| Crystal | Symmetry | System | Method | Result |
|---|---|---|---|---|
| manganese iron nickel antimonide (MnFe2Ni4Sb4) | #111 | - | r²SCAN | density 7.54 g/cm³; cohesive energy 3.90 eV/atom; states at Fermi level 0.249 per eV per atom |
| tantalum niobium sulfide (TaNbS) | #129 | - | r²SCAN | share of sunlight that a flat surface absorbs 41 %; plasmonic quality −ε1/ε2 at 633 nm 0.18; reflectance at 633 nm 56 % |
| sodium vanadium oxide (Na4V2O7) | #19 | - | r²SCAN | net moment 0.00 μB per atom |
| rubidium scandium bromide (Rb3ScBr6) | #225 | - | r2SCAN+rVV10 | density 3.37 g/cm³; cohesive energy 3.50 eV/atom |
| La2Lu3Pd2Ag2 | I4/mmm | - | GGA-PBEsol | energy of formation -0.51 eV per atom |
| Ti3TaC3Cl2 | #156 | - | r2SCAN+rVV10 | density 6.03 g/cm³; energy above competing phases 35 meV/atom; cohesive energy 6.73 eV/atom; states at Fermi level 0.71 per eV per atom |
| yttrium ruthenium boride (YRuB2) | #62 | - | r²SCAN | volume 12.4 Å³ per atom |
| Pb2SnS2Se | #139 | (001)-plane biaxial strain: +1.5% | PET-OMat-S (machine-learned potential) | volume 28.0 Å³ per atom |